Simulation summary

GGA-PBEsol predicts that NbRh (P2/m) has a unit cell volume (Z = 3) of 91.99 Å³ and a volume per atom of 15.33 Å³.

revPBE predicts that B3 zinc oxide has a unit cell volume of 101.7 Å³ and a number of atoms in the cell of 8.

LDA predicts that As3 La4 Sb1 (Cmmm) has a unit cell volume of 465.7 Å³, a number of formula units Z of 2 and a volume per atom of 29.11 Å³.

GGA-PBE predicts that Al1 In2 N3 (Cmc21) has a cell volume (24 atoms) of 335.4 Å³.

rVV10 gives I2 Pd1 Se6 (P-1) a volume of the unit cell of 263.1 Å³ and a number of atoms in the cell of 9.

HSE06 gives ZnBe3Se4 (P-43m) a cell volume (Z = 1) of 148.2 Å³.

SevenNet-0 (machine-learned potential) predicts that CuAl (P4/mmm) (remark: doubtful: it relaxed to a cell whose proportions differ from the given one's by over 8%) has a conventional cell volume (Z = 1) of 26.84 Å³.

r²SCAN gives Al1 Ga2 Ge1 Sr1 (Imm2) a volume of the unit cell (10 atoms) of 214.5 Å³.